When the (100) surface of Sr2P2O7 in Pnma (ending in O (out of SrO) over P, 2 O, O, Sr (out of SrO), 2 O, Sr, PO, PO, Sr, 2 O and SrO, from the bulk band edges) is calculated with HSE, the surface ionization energy is 9.17 eV. We ran r²SCAN on Ir2YSi2 in P4/nmm and found that its rms displacement along one axis at 298 K (Y) is 0.078 Å, its rms displacement along one axis at 298 K (Ir) is 0.066 Å and its rms displacement along one axis at 298 K (Si) is 0.075 Å. We ran GGA-PBEsol on Nb2ZrC2 in R-3m and found that its shear modulus is 117 GPa and its Young's modulus is 300 GPa. We ran r²SCAN on CuNi2FeN in P4/mmm and found that its unscreened plasma energy of free electrons is 2.25 eV, its least unscreened plasma energy over polarisations is 1.79 eV, its lowest plasmon is 12.17 eV, its plasmonic quality −ε1/ε2 at 633 nm is 0.11, its sunlight absorbed by an opaque piece is 47 % and its daylight through a 10 nm film is 34 %.